ZnIn2SnN4 [Pmn21] was studied in r2SCAN, where its average volume per atom equals 14.5 Å³/atom.
Within r2SCAN+rVV10, a random alloy of Mo0.487W0.513S2 [R3m] is found to have an average volume per atom of 18.1 Å³/atom.
TaPd6Bi [P4/mmm] was studied in r2SCAN, where its average volume per atom equals 16.3 Å³/atom.
Within BEEF-vdW, AgCuTlInTe4 [#82] is found to have an average volume per atom of 34.9 Å³/atom.